Calculated properties

* La8RhPt2 (C2/m): DFT-r2SCAN resistivity × MFP, worst axis 31.6 ×10⁻¹⁶ Ω m², spin polarization of the current 12 %
* monoclinic La₂Cu₃Zn₂ (No. 12): DFT-r2SCAN resistivity × MFP, worst axis 23.5 ×10⁻¹⁶ Ω m²
* monoclinic Pd₄Pt₃Ga (No. 12): DFT-r2SCAN resistivity × MFP, worst axis 11.8 ×10⁻¹⁶ Ω m²
* hexagonal Ta₄C₂AsP (No. 187): DFT-r2SCAN resistivity × MFP, worst axis 12.6 ×10⁻¹⁶ Ω m²
* tetragonal Ni₂AuZn₄ (No. 139): DFT-r2SCAN resistivity × MFP, worst axis 18.4 ×10⁻¹⁶ Ω m²
* orthorhombic YSc₂Au (No. 71): DFT-r2SCAN resistivity × MFP, worst axis 19.8 ×10⁻¹⁶ Ω m²
* trigonal LiYPt₂Ge₂ (No. 164): DFT-r2SCAN resistivity × MFP, worst axis 15.4 ×10⁻¹⁶ Ω m²
* orthorhombic La₂CoAg (No. 38): DFT-r2SCAN resistivity × MFP, worst axis 42.7 ×10⁻¹⁶ Ω m²
* Sc11Ni4Zn9 (Cmmm): DFT-r2SCAN resistivity × MFP, worst axis 43.6 ×10⁻¹⁶ Ω m²
* orthorhombic TaW₂Mo (No. 71): DFT-r2SCAN resistivity × MFP, worst axis 10.5 ×10⁻¹⁶ Ω m²
* monoclinic La₄Mg₃Ni₂ (No. 10): DFT-r2SCAN resistivity × MFP, worst axis 23.8 ×10⁻¹⁶ Ω m²
* tetragonal VMn₃Co₄ (No. 139): DFT-r2SCAN resistivity × MFP, worst axis 46.3 ×10⁻¹⁶ Ω m², spin polarization of the current 74 %
* orthorhombic CoNi₃Ir₂ (No. 70): DFT-r2SCAN resistivity × MFP, worst axis 13.8 ×10⁻¹⁶ Ω m², spin polarization of the current -13 %
* tetragonal CaCu₉Zn₂ (No. 141): DFT-r2SCAN resistivity × MFP, worst axis 17.7 ×10⁻¹⁶ Ω m²
* tetragonal HfZr₃Au₂ (No. 99): DFT-r2SCAN resistivity × MFP, worst axis 25.7 ×10⁻¹⁶ Ω m²
* orthorhombic Mn₅Co₃ (No. 65): DFT-r2SCAN resistivity × MFP, worst axis 31.6 ×10⁻¹⁶ Ω m², spin polarization of the current 99 %